First-principles data

compound	space group	theory	remark	result
HfMnP	Pnma	r²SCAN	-	ρ 10.23 g/cc; formation energy ΔE_cp relative to the most competing phases -86 meV/atom; cohesive energy (E_coh) 5.37 eV per atom; total DOS at the Fermi energy 0.21 per eV per atom
Te0.72Ge0.12Sb0.11Ga0.05 glass	-	r²SCAN+rVV10	a learned potential made the glass	mass density 5.612 g/cc; Young's modulus of elasticity 22.100 GPa; CN_avg 2.630; bond length averaged over all bonds 2.770 angstrom; ΔE_form 0.008 eV per atom
B2Fe2Tm	I4/mmm	r²SCAN	-	ρ 8.97 g/cc; formation energy ΔE_cp relative to the most competing phases 39 meV/atom; total DOS at the Fermi energy 0.30 per eV per atom
Nb2SSe8V	P21/m	r²SCAN+D4	-	ρ 5.86 g/cc; formation energy ΔE_cp relative to the most competing phases 40 meV/atom; total DOS at the Fermi energy 0.17 per eV per atom
C2SiTa	Pmm2	r²SCAN	-	ρ 8.354 g/cc; mean nearest-neighbour distance 1.822 angstrom; lattice constant a 2.586 angstrom; lattice parameter b 2.895 angstrom; lattice parameter c 6.187 angstrom; mean distance between the tantalum site and the 2 closest atoms 2.317 angstrom
Ag2SiTe3	Imm2	r²SCAN+rVV10	-	ρ 5.78 g/cc; formation energy ΔE_cp relative to the most competing phases 38 meV/atom; cohesive energy (E_coh) 3.14 eV per atom; total DOS at the Fermi energy 0.13 per eV per atom
amorphous As35Te60Se5	-	r²SCAN+rVV10	a learned potential made the glass	mass density 5.335 g/cc; Young's modulus of elasticity 18.751 GPa; CN_avg 2.443; bond length averaged over all bonds 2.658 angstrom; ΔE_form 0.107 eV per atom
Mg3ZnS4	P-43m	r²SCAN	-	ρ 2.528 g/cc; mean nearest-neighbour distance 2.392 angstrom; lattice constant a 5.595 angstrom; mean distance between the sulfur site and the 4 closest atoms 2.423 angstrom
GaNZr3	Cmcm	r²SCAN+rVV10	-	ρ 6.97 g/cc; formation energy ΔE_cp relative to the most competing phases -61 meV/atom; cohesive energy (E_coh) 6.38 eV per atom; total DOS at the Fermi energy 0.52 per eV per atom
silicon boron oxynitride glass (B/(Si+B) = 0.32, N/(N+O) = 0.5)	-	r²SCAN+rVV10	a learned potential made the glass	mass density 2.444 g/cc; Young's modulus of elasticity 123.043 GPa; mean cationic coordination number ⟨CN⟩ 3.615; bond length averaged over all bonds 1.620 angstrom; ΔE_form -1.814 eV per atom
Th3Pt3Sb4	I-43d	r²SCAN	-	ρ 11.99 g/cc; formation energy ΔE_cp relative to the most competing phases -219 meV/atom; cohesive energy (E_coh) 5.78 eV per atom
Ag2GeTe4Tl2	P2/c	vdW-DF-cx	-	ρ 7.56 g/cc; formation energy ΔE_cp relative to the most competing phases 44 meV/atom; total DOS at the Fermi energy 0.14 per eV per atom
CuO5TeTi	C2/m	r²SCAN+rVV10	-	ρ 5.61 g/cc; formation energy ΔE_cp relative to the most competing phases 61 meV/atom; cohesive energy (E_coh) 5.06 eV per atom
Cs2GaLi3O4	Ibam	r²SCAN	-	ρ 4.70 g/cc; formation energy ΔE_cp relative to the most competing phases -26 meV/atom; cohesive energy (E_coh) 3.95 eV per atom
Hf0.7Ta0.3O2.15 glass	-	r²SCAN+rVV10	a learned potential made the glass	mass density 8.831 g/cc; Young's modulus of elasticity 132.597 GPa; mean cationic coordination number ⟨CN⟩ 6.213; bond length averaged over all bonds 2.067 angstrom; ΔE_form -3.477 eV per atom
Pb4S3Se2Zn	I4/mmm	HSE06	-	ρ 7.050 g/cc; mean nearest-neighbour distance 2.624 angstrom; lattice constant a 4.270 angstrom; lattice parameter c 29.67 angstrom; mean distance between the zinc site and the 2 closest atoms 2.316 angstrom